DFT results

r²SCAN+rVV10 run on intermetallic BaAu2Bi4 [Cmmm] finished: monolayer strain on release from the crystal = -2.0 %, bulk interlayer spacing = 9.44 angstrom, shortest interatomic distance between layers = 3.88 angstrom